Computed values

Formula, Space group, System, Theory, Remark, Result, experimental value
InAsS₂, R3̄m, -, MACE-MPA-0 (machine-learned potential), without LO-TO splitting, highest Γ-point phonon frequency 327 1/cm, -
C₆H₁₂N₂NiO₆(1 0 0) surface, P2₁, "top layer H (out of CH₂), then a half-occupied layer of H, OH (out of COH), C (out of COH), a half-occupied layer of H, CH (out of CH₂), C, H and N", r2SCAN+U+rVV10, -, displacement of surface hydrogen atoms away from the middle of the slab -0.03 angstrom, -
α-quartz GeO2, P3121, -, PBE, -, calculated Eg^dir 3.30 eV, "band gap = 6.6 eV (hexagonal, quartz type)"
V₅W₂Cr, I4/mmm, -, r²SCAN, -, E_form -0.01 eV/atom, -